| Crystal | Symmetry | Functional | Thermal expansion coefficient across the c axis at 300 K [10⁻⁶/K] | Thermal expansion coefficient along the c axis at 300 K [10⁻⁶/K] | Mean Grüneisen parameter at 300 K | Heat capacity at constant pressure at 300 K [J/(mol K)] | Entropy at 298.15 K [J/(mol K)] |
|---|---|---|---|---|---|---|---|
| NaTaN2 | R-3m | GGA-PBEsol | 15.28 | 19.45 | 2.441 | 80.12 | 83.52 |